MACE-MPA-0 (machine-learned potential) predicts that W2NbZrN4 [P-6m2, no. 187] (remark: doubtful: it relaxed to a cell whose proportions differ from the given one's by over 8%) has a shear modulus (Hill average) of 76.98 GPa, a Young's modulus (Hill average) of 208.8 GPa, an elastic constant C11 of 328.4 GPa, an elastic constant C12 of 205.8 GPa, an elastic constant C13 of 201.3 GPa and an elastic constant C33 of 304.4 GPa.
r²SCAN predicts that Ir2RuCo [I4/mmm, no. 139] has a mean Bader basin volume (Co) of 9.6 Å³, a mean Bader basin volume (Ru) of 13.1 Å³ and a mean Bader basin volume (Ir) of 15.3 Å³.
r²SCAN predicts that a (102) slab of AgSrSeF [P4/nmm, no. 129] (top layer AgF, then Se) has an outer atoms move out from slab middle (F) of -0.05 Å and an outer atoms move out from slab middle (Ag) of -0.40 Å.
HSE06 gives C8H8BrClO [P21/c] a computed least direct gap of 4.40 eV and a computed band gap with spin-orbit coupling of 4.40 eV.
r²SCAN predicts that the (100) surface of CdZnGe2P4 [I-4] (ending in 2 P over CdZnGe2) has a filled surface states above valence top of 0.11 eV and a tensile surface stress averaged over directions of 1.2 N/m.
r2SCAN with HSE06 band edges predicts that 6H-SiC (000-1) covered by WC (remark: this method failed its lab check) has an electron barrier of 0.66 eV and a hole barrier of 2.25 eV. Experimentally, WC on SiC (6H) has a Schottky barrier for electrons of 0.79 eV (n-type, contact deposited at 900 C) and a Schottky barrier for holes of 1.81 eV (p-type, contact deposited at 900 C).
r2SCAN+rVV10 predicts that PaInTl2Te4 [P2/m, no. 10] has a states at the Fermi level per eV per atom of its element (Tl 6s) of 0.016, a states at the Fermi level per eV per atom of its element (Tl 6p) of 0.074, a states at the Fermi level per eV per atom of its element (In 5s) of 0.66, a states at the Fermi level per eV per atom of its element (In 5p) of 0.022, a states at the Fermi level per eV per atom of its element (Pa 6d) of 0.44 and a states at the Fermi level per eV per atom of its element (Pa 5f) of 0.74.
r2SCAN+SOC predicts that electrons in the conduction band of Ti2Ba5N6 [P-1, no. 2] has a Seebeck coefficient at 900 K (doping 1e+18 per cm³) of -650 μV/K, a Seebeck coefficient at 900 K (doping 1e+19 per cm³) of -452 μV/K, a Seebeck coefficient at 900 K (doping 1e+20 per cm³) of -258 μV/K and a Seebeck coefficient at 900 K (doping 1e+21 per cm³) of -94 μV/K.